Computed values

Within MACE-MPA-0 (machine-learned potential), RbNa2SbO4 (I222, orthorhombic) is found to have a unit-cell volume of 286.5 Å³ and a number of atoms in the cell of 16.
Mg3Si9B36C (R3m, rhombohedral) was studied in r2SCAN, where its unit cell volume (hexagonal axes) equals 1442 Å³ and its number of formula units Z equals 3.